β-(Al0.75Ga0.25)2O3/β-(Al0.25Ga0.75)2O3 on a (001) β-(Al0.25Ga0.75)2O3 substrate by a dielectric-dependent hybrid + SOC (remark: this method failed a lab check: barrier for holes) → ΔEv (β-(Al0.75Ga0.25)2O3 relative to β-(Al0.25Ga0.75)2O3) -0.270 eV
AlGaAs (Al content 18.75%)/MgS on a (110) GaAs substrate by HSE06 + SOC → ΔEv (Al₀.₁₈₇₅Ga₀.₈₁₂₅As relative to MgS) 2.68 eV, theoretical band gap of Al₀.₁₈₇₅Ga₀.₈₁₂₅As 1.53 eV, theoretical band gap of MgS 4.53 eV
CdS/In₀.₂₅Al₀.₄₃₇₅Ga₀.₃₁₂₅As₀.₂₅P₀.₃₁₂₅Sb₀.₄₃₇₅ on a (110) CdS substrate by HSE06 + SOC → ΔEv (CdS relative to In₀.₂₅Al₀.₄₃₇₅Ga₀.₃₁₂₅As₀.₂₅P₀.₃₁₂₅Sb₀.₄₃₇₅) -1.61 eV, theoretical band gap of CdS 2.11 eV, theoretical band gap of In₀.₂₅Al₀.₄₃₇₅Ga₀.₃₁₂₅As₀.₂₅P₀.₃₁₂₅Sb₀.₄₃₇₅ 1.40 eV
SrSnO3/K0.5Na0.5NbO3 on Ba0.5Pb0.5Hf0.25Ti0.75O3(001) by a dielectric-dependent hybrid + SOC → ΔEv (SrSnO₃ relative to K₀.₅Na₀.₅NbO₃) -0.729 eV, theoretical band gap of SrSnO₃ 4.445 eV, theoretical band gap of K₀.₅Na₀.₅NbO₃ 2.926 eV